CaCo4Cu3O12 (#204) was studied in DFT (r2SCAN), where its net magnetization equals 0.066 T and its spin polarization P at the Fermi energy equals -97 %.